First-principles data

monoclinic AcAg2BSe2S2 (C2); DFT-r2SCAN; volume of the unit cell (Z = 2): 345.7 Å³
YInAl2 (P4/mmm); DFT-PBEsol; volume of the unit cell: 81.49 Å³; number of atoms in the cell: 4
orthorhombic BiRhRuO6 (Pmn21); r2SCAN+rVV10; volume of the unit cell: 425.5 Å³; number of formula units Z: 4
tetragonal Cs2PdH2 (I4/mmm); vdW-DF3-opt2; volume of the unit cell: 257.9 Å³; number of atoms in the cell: 10
tetragonal LaPdGa2Al4 (P4/mmm); optB86b-vdW; volume of the unit cell (8 atoms): 150.8 Å³; volume per atom: 18.85 Å³
La5Cd2Sn (I4/mcm); DFT-PBEsol; volume of the unit cell: 970.7 Å³; number of formula units Z: 4
BiI3 (P-31m); r2SCAN+rVV10; volume of the unit cell: 344.0 Å³; number of formula units Z: 2
orthorhombic ThZr5Ni2 (Amm2); DFT-r2SCAN; volume of the unit cell (Z = 2): 336.3 Å³
Cs2Y2PaS6 (C2/m); r2SCAN+rVV10; volume of the unit cell (Z = 2): 690.4 Å³
orthorhombic CoWOF6 (Cmc21); DFT-PBE; volume of the unit cell: 525.6 Å³; number of atoms in the cell: 36; volume per atom: 14.60 Å³
Pb2MgMoO6 (C2/m); PET-OMat-S (machine-learned potential); volume of the unit cell: 260.2 Å³; number of atoms in the cell: 20
cubic SrYGa4 (F-43m); DFT-HSE06; volume of the unit cell: 508.2 Å³; number of formula units Z: 4
Na2Li6Ti12B32I (R-3m); DFT-r2SCAN; volume of the unit cell (hexagonal axes, 159 atoms): 1671 Å³
orthorhombic NbSbS (Immm); DFT-HSE06; volume of the unit cell (12 atoms): 238.0 Å³
orthorhombic HfAuZn2 (Immm); PET-OMat-S (machine-learned potential); volume of the unit cell (Z = 2): 133.6 Å³
orthorhombic LaZr2Si2 (Cmmm); DFT-r2SCAN; volume of the unit cell: 223.7 Å³; number of formula units Z: 2